Calculated properties

Calculations on Sr$_{3}$As$_{4}$ (space group Fdd2) with r²SCAN with the gap of HSE06, with independent particles yield a largest principal refractive index at 1310 nm of 3.68.